Simulation summary

CaO (space group Pm-3m, cubic)
functional: r²SCAN0
cell volume V: 24.16 Å³
number of atoms in the cell: 2

MAX-phase InZr<sub>2</sub>N
functional: HSE
conventional cell volume (Z = 2): 138.4 Å³

NiYbSi<sub>2</sub> (space group Cmcm, orthorhombic)
functional: r²SCAN
unit cell volume (Z = 4): 256.8 Å³
volume per atom: 16.05 Å³

CdY<sub>2</sub>P<sub>2</sub>Br<sub>2</sub> (space group R3m, rhombohedral)
functional: PET-OMat-S (machine-learned potential)
cell volume V (hexagonal axes, 42 atoms): 1260 Å³

TaGe (space group F-43m, cubic)
functional: GGA-PBEsol
cell volume: 193.1 Å³
number of atoms in the cell: 8

SrBa<sub>3</sub>PBr<sub>5</sub> (space group Imm2, orthorhombic)
functional: r²SCAN
unit cell volume: 762.1 Å³
number of atoms in the cell: 20

ReAg<sub>2</sub>I<sub>6</sub> (space group P-62m, hexagonal)
functional: r²SCAN+rVV10
unit-cell volume (Z = 2): 596.7 Å³
volume per atom: 33.15 Å³

Mg<sub>17</sub>LaCa (space group R3m, rhombohedral)
functional: r²SCAN
volume of the conventional unit cell (hexagonal axes): 1416 Å³
number of atoms in the cell: 57
volume per atom: 24.84 Å³